Computed values

Crystal & Space group & Method & Result \\
\hline
cubic RbMg$_{2}$InCl$_{6}$ & Fm$\bar{3}$m, cubic & HSE06+D3 & magnetic moment 0.00 μB/formula unit \\
tetragonal Ca$_{4}$Ni$_{5}$N$_{5}$ & P4/m, tetragonal & r2SCAN+rVV10 & total spin moment 0.00 μB/formula unit \\